First-principles data

GdTe$_{2}$ (gadolinium ditelluride) in P4/nmm, no. 129 / PBEsol / volume of the unit cell (6 atoms): 170.2 Å³
Ca$_{5}$S$_{4}$Se in I4/mmm, no. 139 / PET-OMAD-S (machine-learned potential) / unit cell volume (20 atoms): 458.2 Å³
Ca$_{2}$RhIrGe$_{4}$ in Amm2, no. 38 / r2SCAN / unit-cell volume (Z = 2): 304.2 Å³ / volume per atom: 19.01 Å³
Sc$_{2}$CH$_{2}$ in I$\bar{4}$m2, no. 119 / PET-OMAD-S (machine-learned potential) / unit cell volume (Z = 2): 169.1 Å³ / volume per atom: 16.91 Å³
ZnGa$_{2}$S$_{4}$ (zinc gallium sulfide) in Cccm, no. 66 / PET-OMat-S (machine-learned potential) / unit cell volume: 572.2 Å³ / number of formula units Z: 4 / volume per atom: 20.44 Å³
hexagonal close-packed nickel / SevenNet-0 (machine-learned potential) / cell volume: 21.59 Å³ / number of atoms in the cell: 2 / volume per atom: 10.79 Å³
SrCuGa in P4/nmm, no. 129 / HSE06 / unit cell volume: 145.5 Å³ / number of atoms in the cell: 6
Ca$_{5}$Ge$_{2}$Te$_{2}$ in Cmce, no. 64 / r2SCAN / volume of the conventional unit cell (Z = 4): 1013 Å³
MgCoSn in P4/nmm / HSE06 (remark: doubtful) / unit cell volume: 116.6 Å³ / number of atoms in the cell: 6
Rb$_{4}$AuCl$_{3}$ in Pm$\bar{3}$m, no. 221 / r2SCAN / cell volume V (Z = 1): 301.0 Å³
HfTi$_{2}$AlN in Cmcm, no. 63 / r2SCAN / cell volume: 295.0 Å³ / number of formula units Z: 4
Sc$_{5}$Pt$_{6}$Cd in Immm, no. 71 / r2SCAN / volume of the conventional unit cell (24 atoms): 422.6 Å³
Ag$_{6}$MnF$_{12}$ in R$\bar{3}$, no. 148 / r2SCAN+U / conventional cell volume (hexagonal axes, 57 atoms): 828.2 Å³
Be$_{2}$SnPbP$_{4}$ in I$\bar{4}$, no. 82 / PET-OMAD-S (machine-learned potential) / cell volume: 319.3 Å³ / number of formula units Z: 2
MnFeF5 in P321 / r2SCAN+U / cell volume (14 atoms): 244.7 Å³ / volume per atom: 17.48 Å³
Nb$_{6}$SnPb in Pm$\bar{3}$, no. 200 / MACE-MPA-0 (machine-learned potential) / cell volume (Z = 1): 153.3 Å³ / volume per atom: 19.16 Å³